First-principles data

Crystal, Space group, Case, Method, K_0 [GPa]
rhombohedral Ba4 Pt1 Te1, "R-3m, #166", -, r2SCAN+rVV10, 17
trigonal Au2 Cu9 Pt1, "P-3m1, #164", -, EAM (force field), 100
orthorhombic Al2 Ga7 Y3, "Cmmm, #65", -, DFT-r2SCAN, 77
triclinic F12 Mn1 Sb2, "P-1, #2", -, r2SCAN+U+rVV10, 25
trigonal Mo3 Nb4 W2, "P-3m1, #164", -, DFT-r2SCAN, 239
tetragonal As3 Ca2 Ga1 Ni4, "P-4m2, #115", -, DFT-r2SCAN, 109
monoclinic Al1 Ga2 Y2, "C2/m, #12", -, DFT-r2SCAN, 78
trigonal Ba2 Cs1 K1 Sb2, "P-3m1, #164", superlattice with 1/1 periodicity, DFT-HSE06, 22
tetragonal Fe1 Ga1 Nb4, "P4/mcc, #124", -, DFT-r2SCAN, 174
triclinic N16 Zr15, "P-1, #2", -, DFT-r2SCAN, 247
orthorhombic Ag5 Bi1 Ca6, "Immm, #71", -, DFT-r2SCAN, 40
trigonal Pb1 Si1 Sn1, "P3m1, #156", -, DFT-PBEsol, 44